Calculated properties

CuInTe₂(110) [I4̄2d]/CuGaTe₂(110) [I4̄2d] heterostructure by r²SCAN+rVV10 with HSE06 band edges (remark: this method missed its lab check) -> conduction band offset Ec(film) − Ec(substrate) -0.39 eV
GaAs(110) [F4̄3m]/CuGaSe₂(110) [I4̄2d] heterostructure by HSE (remark: this method missed its lab check) -> conduction band offset Ec(film) − Ec(substrate) 0.25 eV